Simulation summary

orthorhombic NdInO₃ (neodymium indium oxide) (space group Pnma) by PBEsol, with HSE06's band energies -> percentage of n-type resistivity due to acoustic-phonon scattering, rounded to the nearest 5% 0.00 %, electron momentum scattering time 20 fs, electron mobility μe along the most favorable axis, from full electron–phonon matrix elements 100 cm² V⁻¹ s⁻¹, n-type Seebeck coefficient magnitude predicted by that model for 10¹⁸ carriers/cm³ 320 μV/K, DOS effective mass m*d of electrons with HSE06 band energies 0.39 m₀, electron mobility weighted by the density-of-states effective mass to the power 3/2 22 cm² V⁻¹ s⁻¹